{"formula": "NbMn intermetallic", "sg": "R-3m", "xc": "PBE", "unit-cell volume (hexagonal axes, 6 atoms) [Å³]": 89.49}
{"formula": "RbSrVCl6", "sg": "P312", "xc": "r²SCAN+U+rVV10", "unit-cell volume [Å³]": 283.4, "number of formula units Z": 1}